First-principles data

According to r²SCAN with HSE06 band edges, a ruthenium-for-tantalum substitution in B-tantalum(V) oxide (remark: further charges may be stable) has a number of unpaired electrons (q = -3) of 0.00.

According to r²SCAN with HSE06 band edges, a potassium-for-barium substitution in Sr3BaF8 (#221) (remark: further charges may be stable) has a number of unpaired electrons (q = 0) of 1 and a number of unpaired electrons (q = -1) of 0.00.

According to r²SCAN+rVV10 with HSE06 band edges, interstitial Mo in ZrMo2O8 (C2/m) (remark: further charges may be stable) has a number of unpaired electrons (q = 0) of 0.00.

According to r²SCAN with HSE06 band edges, a nitrogen vacancy in VCa3N3 (#63) (8g (0.19, 0.62, 0.25)) has a number of unpaired electrons (q = +2) of 1, a number of unpaired electrons (q = +1) of 2 and a number of unpaired electrons (q = 0) of 1.

At the r²SCAN with HSE06 band edges level, a lithium antisite on the niobium site in NbTaLi2O6 (#146) shows a number of unpaired electrons (q = +3) of 1, a number of unpaired electrons (q = +2) of 0.00, a number of unpaired electrons (q = +1) of 1, a number of unpaired electrons (q = 0) of 0.00 and a number of unpaired electrons (q = -4) of 0.00.

According to r²SCAN+rVV10 with HSE06 band edges, a bismuth vacancy in Bi2WO10Te2 (#15) (remark: further charges may be stable) has a number of unpaired electrons (q = +2) of 1, a number of unpaired electrons (q = +1) of 0.00, a number of unpaired electrons (q = -1) of 0.00 and a number of unpaired electrons (q = -3) of 0.00.

According to r²SCAN+rVV10 with HSE06 band edges, Ba on In's site in Ba3InSe4Br (I4/mcm) has a number of unpaired electrons (q = +3) of 0.00, a number of unpaired electrons (q = +1) of 0.00, a number of unpaired electrons (q = 0) of 1 and a number of unpaired electrons (q = -1) of 0.00.

At the r²SCAN+rVV10 with HSE06 band edges level, Te on Mo's site in In2MoO4(TeO3)2 (P21/c) (remark: further charges may be stable) shows a number of unpaired electrons (q = +4) of 0.00, a number of unpaired electrons (q = 0) of 0.00, a number of unpaired electrons (q = -2) of 0.00 and a number of unpaired electrons (q = -3) of 1.

At the r²SCAN with HSE06 band edges level, a potassium vacancy in VK3O3S (#11) (Wyck. 2e, frac. coords [0.72, 0.25, 0.22]) (remark: further charges may be stable) shows a number of unpaired electrons (q = 0) of 1 and a number of unpaired electrons (q = -1) of 0.00.

At the r²SCAN with HSE06 band edges level, a strontium antisite on the tungsten site in tetragonal strontium tungstate shows a number of unpaired electrons (q = 0) of 0.00, a number of unpaired electrons (q = -1) of 1, a number of unpaired electrons (q = -2) of 0.00, a number of unpaired electrons (q = -3) of 1 and a number of unpaired electrons (q = -4) of 0.00.

According to r²SCAN with HSE06 band edges, an indium vacancy in Al3InAs4 (#215) has a number of unpaired electrons (q = +1) of 0.00 and a number of unpaired electrons (q = 0) of 3.